First-principles data

Compound; Symmetry; Functional; Remark; Total magnetic moment per formula unit [μB]
KAsH2; C2, #5; r²SCAN+rVV10; -; 0.00
NaAlGeO4; P63, #173; r²SCAN+rVV10; -; 0.00
Mn2W3Sn; Cmmm, #65; r2SCAN meta-GGA; another spin order may be lower; 6.72
HfTi8C; P63/mmc; r2SCAN meta-GGA; -; 0.00
TaCo; R-3m, #166; vdW-DF-C09; -; 0.73
Y4BiO4I; P4/mmm, #123; r²SCAN+rVV10; -; 0.00
Tl2AgScF6; Fm-3m, #225; r2SCAN meta-GGA; -; 0.00
Ga(OH)3; R3c; r²SCAN+rVV10; -; 0.00
Heusler InMnAu2; -; WC; -; 3.94
Sm3Ru; Pnma, #62; DFT (PBE); 4f moments left out; 0.00
MnFePd3Ni3; P4mm, #99; rSCAN; another spin order may be lower; 10.19
Y2FeCrO6; P21/c, #14; r²SCAN+U; -; 0.00